DFT results

Q: What does DFT-HSE06 give for wurtzite CdSe [P63mc] (+2% biaxial strain in the (10-10) plane)?
A: The calculated smallest valence-to-conduction band gap at the same k-point is 1.372 eV, the strain-induced change in total energy is 5.181 meV per atom and the average in-plane stress (σ_xx + σ_yy)/2 (tensile > 0) is 1.429 GPa.
As measured, unstrained CdSe (α, P63mc) has a band gap of 1.74 eV (298 K).

Q: What does DFT-HSE06 give for triclinic aluminum vanadium oxide (AlVO3) [No. 2]?
A: The calculated min. direct gap is 2.99 eV.

Q: What does r²SCAN+rVV10 give for R-3m Y2C(0001) on P42/nmc ZrO2(101)?
A: The d_min (film–substrate) is 2.32 Å and the interfacial dipole is 1.15 eV.

Q: What does DFT-r2SCAN give for Ta3Cu [Cmmm]?
A: The lightness (L*) is 80, the a* value is 6, the b* value is 8 and the C*_ab is 9.